At the PBE+D3(BJ) level, Mo2VReS8 (Pmm2, no. 25) shows a cell volume (Z = 1) of 198.9 Å³. At the PBE+D3(BJ) level, TaWMo2S8 (P3m1) shows a unit-cell volume of 212.1 Å³, a number of formula units Z of 1 and a volume per atom of 17.68 Å³. According to vdW-DF-cx, MgS (R3m, no. 160) has a conventional cell volume (hexagonal axes, Z = 9) of 420.8 Å³. At the MACE-MPA-0 (machine-learned potential) level, cubic perovskite SrZrO3 shows a cell volume of 73.90 Å³ and a number of formula units Z of 1. According to PBEsol, Cs2ZnCl5 (P4/mmm, no. 123) has a unit-cell volume (8 atoms) of 245.4 Å³. According to r2SCAN, CuAlO2 (Cmcm, no. 63) has a conventional cell volume (16 atoms) of 158.4 Å³ and a volume per atom of 9.900 Å³. At the optB88-vdW level, In3SbTe2 (Immm, no. 71) shows a unit-cell volume of 363.4 Å³ and a number of formula units Z of 2. At the PBE+D3(BJ) level, TaMoS2Se2 (Pm) shows a volume of the unit cell (Z = 1) of 113.9 Å³. According to PBEsol, NaAs (P4/mmm, no. 123) has a unit cell volume (Z = 1) of 39.26 Å³ and a volume per atom of 19.63 Å³. According to EAM (force field), Pd4Ag5 (I4/mmm, no. 139) has a unit cell volume (18 atoms) of 284.8 Å³. At the r²SCAN+rVV10+SOC level, InGa3TlSb5 (R3m, no. 160) shows a volume of the conventional unit cell (hexagonal axes) of 935.9 Å³ and a number of formula units Z of 3. According to PBE, Sr2CaMoO6 (I4/m, no. 87) has a unit-cell volume (Z = 2) of 282.8 Å³.